Formula & Symmetry & Theory & Remark & Bulk modulus divided by modulus of rigidity & Longitudinal wave speed c$_L$ [km/s] & Transverse wave speed c$_T$ [km/s] & Average acoustic velocity [km/s] & T$_{Debye}$ [K] & Amorphous limit of the lattice thermal conductivity [W/m-K] \\
\hline
K$_2$SiO$_2$(NH$_2$)$_2$ & #14 & r2SCAN meta-GGA & - & 1.61 & 4.97 & 2.90 & 3.22 & 426 & 1.2 \\
SrRuGa$_3$ & #12 & r2SCAN meta-GGA & metallic, and in good metals electrons carry most of the heat & 2.02 & 4.68 & 2.56 & 2.85 & 312 & 0.73 \\
Ba$_2$AlGeP & #11 & r2SCAN+rVV10 & - & 1.95 & 3.63 & 2.00 & 2.23 & 208 & 0.42 \\
Y$_2$Ir$_4$CuGa$_3$ & #115 & r2SCAN meta-GGA & metallic, and in good metals electrons carry most of the heat & 4.99 & 4.17 & 1.66 & 1.88 & 215 & 0.62 \\